Computed values

Formula & Symmetry & Theory & Remark & Result \\
\hline
NaHgAs & P4/nmm & r2SCAN & - & cell volume 143.5 Å³; number of atoms in the cell 6 \\
Zn3S2Te & No. 156 & optB88-vdW+U & - & unit-cell volume (Z = 1) 135.4 Å³ \\
CsSn2Se5 & C2 & r2SCAN+rVV10 & - & cell volume V 1052 Å³; number of formula units Z 4 \\
RhFe3Sc2 & No. 166 & r2SCAN & - & volume of the unit cell (hexagonal axes, 18 atoms) 275.0 Å³; volume per atom 15.28 Å³ \\
Mo3NbTi4N4 & No. 107 & PBEsol & - & conventional cell volume (24 atoms) 283.8 Å³ \\
12R-PbI2 & - & r2SCAN+rVV10 & - & unit-cell volume (hexagonal axes, 18 atoms) 768.4 Å³ \\
RhRu3Si4 & No. 229 & r2SCAN & - & unit-cell volume (16 atoms) 200.3 Å³; volume per atom 12.52 Å³ \\
Ge2S3 & No. 62 & r2SCAN+rVV10 & - & volume of the unit cell 414.0 Å³; number of atoms in the cell 20 \\
CsMg2B5F20 & No. 2 & r2SCAN & - & conventional cell volume 883.7 Å³; number of atoms in the cell 56; volume per atom 15.78 Å³ \\
AlGaAsSb & No. 6 & PET-OMat-S (machine-learned potential) & - & cell volume V 214.3 Å³; number of formula units Z 2 \\
MoScMg2O6 & No. 12 & PBEsol & - & unit cell volume (20 atoms) 218.5 Å³ \\
Bi3K4 & No. 63 & PBEsol & - & unit cell volume 1170 Å³; number of formula units Z 4 \\
NiAlCu3 & Cm & PBEsol & - & unit-cell volume (10 atoms) 117.5 Å³; volume per atom 11.75 Å³ \\
CuAsTe & No. 62 & HSE06 & - & conventional cell volume (12 atoms) 300.1 Å³ \\
PtPdTe2 & No. 47 & MS-PBEl & - & unit cell volume 106.5 Å³; number of atoms in the cell 4 \\
CdMnIn2F6 & No. 225 & PBEsol & not the ground state & unit cell volume 634.5 Å³; number of formula units Z 4 \\
defect chalcopyrite In2HgTe4 & - & AM05 & - & volume of the conventional unit cell 496.6 Å³; number of formula units Z 2 \\
NiPt2Fe & No. 25 & PBEsol & - & volume of the unit cell (4 atoms) 53.10 Å³ \\
CdPb2S3 & No. 71 & LDA & - & unit cell volume (12 atoms) 274.8 Å³; volume per atom 22.90 Å³ \\
ordered In0.4Ga0.6As & No. 5 & PET-OMat-S (machine-learned potential) & - & cell volume 520.2 Å³; number of atoms in the cell 20 \\
CrVB & No. 46 & PBEsol & - & unit-cell volume 116.1 Å³; number of atoms in the cell 12 \\
TaAuCu2Te4 & No. 111 & r2SCAN & - & unit-cell volume 223.0 Å³; number of atoms in the cell 8 \\
V3HfO8 & No. 12 & PBEsol & - & conventional cell volume 247.9 Å³; number of formula units Z 2 \\
Sc2NCl2 & R-3m & rev-vdW-DF2 & - & conventional cell volume (hexagonal axes) 255.2 Å³; number of atoms in the cell 15 \\